According to HSE06 hybrid DFT, Mg5In (Amm2) has a cell volume per atom of 23 Å^3/atom.

According to r2SCAN meta-GGA, hexagonal N2 Nb1 Zr1 (P-6, no. 174) (lattice parameters set to ZrWN2 values) has a mean density of states in a window of roughly ±0.4 eV centred on EF of 0.399 states/eV per atom.

At the DFT (PBEsol) level, trigonal Mo1 N2 Ta1 (P321, no. 150) (remark: doubtful) shows an intrinsic resistivity at 300 K of 134 μΩ·cm.

At the r2SCAN+rVV10 level, chalcopyrite-type ZnSiP2 shows an enthalpy of formation of -0.4 eV atom⁻¹. In experiments on it, the formation enthalpy is -123.9 kJ/mol.

At the vdW-DF3-opt2 level, ThSi2-type YSi2 shows a mean density of states in a window of roughly ±0.2 eV centred on EF of 0.377 states/eV per atom.

At the HSE06 hybrid DFT level, a vacancy–aluminum defect pair (V_O–Al_Ga) in monoclinic Ga1 In1 O4 Zn1 (P2/m, no. 10) (ordered arrangement of the alloy atoms) shows a metastable (2+/+) thermodynamic transition level above the valence band edge of 2.85 eV, a metastable (2+/+) thermodynamic transition level below the conduction band edge of 0.13 eV, a metastable (+/0) thermodynamic transition level above the valence band edge of 2.23 eV and a metastable (+/0) thermodynamic transition level below the conduction band edge of 0.75 eV.

At the r2SCAN meta-GGA level, Y3SiS2 (Immm) shows a calculated Eg of 0.0 eV.

At the r2SCAN meta-GGA level, cubic H1 K1 (Fm-3m, no. 225) shows a F_vib including zero-point energy at 50 K of 65 meV atom⁻¹, a F_vib including zero-point energy at 100 K of 62 meV atom⁻¹, a F_vib including zero-point energy at 200 K of 47 meV atom⁻¹, a F_vib including zero-point energy at 298 K of 25 meV atom⁻¹, a F_vib including zero-point energy at 600 K of -79 meV atom⁻¹ and a F_vib including zero-point energy at 1000 K of -271 meV atom⁻¹.

At the HSE06 hybrid DFT level, trigonal Mn2 O9 Sr3 Zr1 (P-3m1, no. 164) shows a largest unsigned sphere-projected magnetic moment among manganese sites of 2.56 Bohr magnetons.

According to evGW@r2SCAN, monoclinic Al1 In3 S2 Si2 (C2, no. 5) has a calculated lowest direct band-gap energy E_dir of 1.797 eV.

According to r2SCAN meta-GGA, orthorhombic La2 Rh1 Sn4 (Amm2, no. 38) has a DOS at EF of 0.53 per eV per atom.

At the r2SCAN meta-GGA level, alpha-Zr shows a phonon contribution to the resistivity at room temperature along the best-conducting axis of 37.97 μΩ·cm.